DFT results

formula	symmetry	theory	result
Ti5Ru5Sb	P3m1	r²SCAN+rVV10	unit-cell volume 171.3 Å³; number of formula units Z 1
RuNiZn2	P4/mmm	BLYP	unit-cell volume 54.77 Å³; number of atoms in the cell 4; volume per atom 13.69 Å³
Na3AuO3	P42/mnm	r²SCAN	unit-cell volume (Z = 4) 395.1 Å³
SrRhSn5	P4/mmm	r²SCAN	unit-cell volume 176.1 Å³; number of formula units Z 1
K3(O2)Br	P4/mmm	r²SCAN+rVV10	unit-cell volume 154.5 Å³; number of atoms in the cell 6
tetragonal BaO2	I4/mmm	AM05	unit-cell volume (Z = 2) 99.34 Å³
SrMg2AuAg	Fmm2	r²SCAN	unit-cell volume (Z = 4) 485.1 Å³
Hg2Ag3	C2/m	MACE-MPA-0 (machine-learned potential)	unit-cell volume (10 atoms) 197.6 Å³; volume per atom 19.76 Å³
Zr3GeN2	P63/mmc	r²SCAN	unit-cell volume 174.0 Å³; number of atoms in the cell 12
beta-Sn	I41/amd	GFN1-xTB (tight binding)	unit-cell volume (4 atoms) 88.93 Å³
AgCoP	F-43m	HSE12s	unit-cell volume 198.8 Å³; number of formula units Z 4
CdV3O7	R-3	PBE+U	unit-cell volume (hexagonal axes, Z = 6) 871.2 Å³
monoclinic ZrO2	-	SevenNet-0 (machine-learned potential)	unit-cell volume (Z = 4) 146.6 Å³
Ti4W5	I4/mmm	r²SCAN+SOC	unit-cell volume (Z = 2) 290.3 Å³
B2 PbSe	-	vdW-DF-cx	unit-cell volume (Z = 1) 52.89 Å³; volume per atom 26.45 Å³
Lu2Pt2Pb	P4/mbm	PBE	unit-cell volume (Z = 2) 219.2 Å³; volume per atom 21.92 Å³
rock-salt NaF	Fm-3m	PBEsol	unit-cell volume (8 atoms) 99.12 Å³
double perovskite La2CoTiO6	-	PBE	unit-cell volume 249.8 Å³; number of atoms in the cell 20
TaNb5Ga2	P-4m2	r²SCAN	unit-cell volume 137.5 Å³; number of formula units Z 1
KZn2BSe3Cl2	R32	LDA	unit-cell volume (hexagonal axes) 653.6 Å³; number of atoms in the cell 27
Li4SiO4	Cmcm	r²SCAN	unit-cell volume 321.1 Å³; number of formula units Z 4; volume per atom 8.920 Å³
ZrTiO4	Pc	MACE-MPA-0 (machine-learned potential)	unit-cell volume 136.5 Å³; number of atoms in the cell 12
SiP	P-3m1	optB86b-vdW	unit-cell volume (Z = 2) 82.11 Å³
Fe5Ni7	C2/m	MEAM (force field)	unit-cell volume 274.3 Å³; number of formula units Z 2